First-principles data

r2SCAN+rVV10 predicts that BiNaRbTl (R3m) has an energy separation between the two highest valence bands of 0.47 eV.
r2SCAN+rVV10 predicts that CN3SO2F3 (P21/c) has an energy separation between the two highest valence bands of 0.00 eV.
r2SCAN+rVV10 predicts that AuCdRbSe2 (Cmme) has an energy separation between the two highest valence bands of 0.13 eV.
r2SCAN+rVV10 gives Br5I2Pb2Rb3 (I4/mmm) an energy separation between the two highest valence bands of 0.28 eV.
r2SCAN+rVV10 predicts that CaCeLi2Te4 (P2/m) has an energy separation between the two highest valence bands of 0.05 eV.
r2SCAN+rVV10 gives C10H16Li4N2O10 (P-1) an energy separation between the two highest valence bands of 0.01 eV.
r2SCAN+rVV10 predicts that C4H4N2OS (P21/c) has an energy separation between the two highest valence bands of 0.00 eV.
r2SCAN predicts that B2O6SnZr (R-3) has an energy separation between the two highest valence bands of 1.27 eV.
r2SCAN gives AgBaF6Ir (P312) an energy separation between the two highest valence bands of 0.00 eV.
r2SCAN+rVV10 gives AlKSe2 (C2/c) an energy separation between the two highest valence bands of 0.25 eV.
r2SCAN gives Li3S8Sc3Zr (R-3m) an energy separation between the two highest valence bands of 0.00 eV.
r2SCAN+rVV10 predicts that In2Mg2S5 (R3m) has an energy separation between the two highest valence bands of 0.12 eV.
r2SCAN gives AgF6FrGe (P312) an energy separation between the two highest valence bands of 0.00 eV.
r2SCAN+rVV10 gives C18H14N2O4S (P-1) an energy separation between the two highest valence bands of 0.02 eV.
r2SCAN predicts that CuNb13O33 (C2/m) has an energy separation between the two highest valence bands of 0.06 eV.
r2SCAN gives Tl2AgAlF6 (Fm-3m) an energy separation between the two highest valence bands of 0.00 eV.
r2SCAN predicts that CuIO2Sr2 (R-3m) has an energy separation between the two highest valence bands of 0.00 eV.
r2SCAN gives Ca2Ge7O16 (P-4b2) an energy separation between the two highest valence bands of 0.00 eV.
r2SCAN predicts that ordered K0.5Li0.5VO3 (C2/c) has an energy separation between the two highest valence bands of 0.00 eV.
r2SCAN+rVV10 gives C13H9NO2 (P21) an energy separation between the two highest valence bands of 0.00 eV.
r2SCAN+rVV10 predicts that O8OsTc2 (P-3m1) has an energy separation between the two highest valence bands of 0.39 eV.
r2SCAN+rVV10 predicts that C13H12N2O5 (P-1) has an energy separation between the two highest valence bands of 0.26 eV.
r2SCAN predicts that AlLiO2 (P41212) has an energy separation between the two highest valence bands of 0.41 eV.
r2SCAN predicts that AuF6Sb (P-1) has an energy separation between the two highest valence bands of 0.58 eV.